Nb$_{4}$FeBi$_{2}$ [I4/mcm] | r²SCAN | average volume of niobium atoms by Bader partitioning: 16.9 Å3 | average volume of iron atoms by Bader partitioning: 13.6 Å3 | average volume of bismuth atoms by Bader partitioning: 30.1 Å3
Cd$_{4}$ZnS$_{5}$ [R3m], S$_\text{Cd}$ center, Wyck. 3a, frac. coords. 0 0 0.2 | r2SCAN with HSE06 band edges | 0–0 transition energy for electron capture starting from charge state +1: 1.50 eV | d$_{FC}$ (electron capture, initial charge state +1): 0.58 eV | mean phonon energy ħω for electron capture at q = +1: 22 meV | lower bound on the HR factor for electron capture at charge +1: 25.9 | classical barrier for nonradiative electron capture in the +1 charge state: 0.37 eV | luminescence band maximum for radiative capture of an electron by the defect with charge +1: 0.92 eV
CuSe$_{2}$Cl [P2$_{1}$/c], sheet, thickness of 2 layers | rVV10 | cleaving energy: 0.37 J/m^2
cobaltite (CoAsS) | r²SCAN | electronic part of the relative permittivity at the r²SCAN level: 18.46
BaSr$_{4}$Mg [P4/mmm] | r²SCAN | reflectivity for light of wavelength 450 nm: 50 % | reflectivity for light of wavelength 550 nm: 59 % | reflectivity for light of wavelength 633 nm: 64 % | reflectivity for light of wavelength 650 nm: 63 %
interface between Sc$_{3}$Sr and a-HfO$_{2}$ | r²SCAN (remark: a learned potential made the glass; this method failed a lab check: effective work function on HfO₂) | Φ$_{m}$,eff: 3.219 eV
Au$_{4}$In [Imma] | r²SCAN | V$_{zz}$ at the In nucleus: 8.12 ×10²¹ V/m² | electric field gradient asymmetry η at the indium nucleus: 0.22 | size of the In NMR quadrupolar coupling C$_{Q}$: 152 MHz | highest NQR transition frequency for In: 25.2 MHz
LuFeCo [Imma] | r²SCAN | enthalpy of formation: -0.18 eV per atom
NiPdO [P4/mmm] | r²SCAN | Ni 3d partial density of states at the Fermi level per eV per Ni atom: 0.40 | Pd 4d partial density of states at the Fermi level per eV per Pd atom: 0.56 | O 2p partial density of states at the Fermi level per eV per O atom: 0.11
MgPtIn [P$\bar{6}$2m] | r²SCAN | V$_{zz}$ at the Mg nucleus: -0.53 ×10²¹ V/m² | electric field gradient asymmetry η at the magnesium nucleus: 0.34 | size of the Mg NMR quadrupolar coupling C$_{Q}$: 2.55 MHz | highest NQR transition frequency for Mg: 0.749 MHz | V$_{zz}$ at the In nucleus: 7.34 ×10²¹ V/m² | electric field gradient asymmetry η at the indium nucleus: 0.91
Rb$_{3}$LiCd$_{2}$F$_{9}$ [P$\bar{3}$m1] | r²SCAN | density of states at the Fermi level: 0.19 per eV per atom
Ta$_{4}$Nb$_{4}$Ru [R3] | r2SCAN+rVV10 | ρ$_{calc}$: 12.77 g/cm³ | energy above the convex hull of competing phases: 39 meV/atom | cohesive energy per atom: 7.59 eV per atom | D(E$_{F}$): 0.92 per eV per atom
C$_{3}$H$_{6}$N$_{8}$O [P2$_{1}$/c] | r2SCAN + SOC | r2SCAN-calculated gap including spin-orbit effects: 3.44 eV
Cu3Au-type MnPt$_{3}$ | r²SCAN | magnetization M: 1.15 Bohr magnetons per atom; vs observed: saturation moment per atom = 1.01 μB (Cu3Au type, 0 K, ordered state)
FeBeSi [P4/nmm] | r²SCAN | elastic shear modulus: 63 GPa | Young's modulus of elasticity: 164 GPa
KTaO$_{3}$ (11$\bar{2}$0) surface [R$\bar{3}$], slab thickness = 8.1 Å | r²SCAN | surface electron affinity (EA): 2.08 eV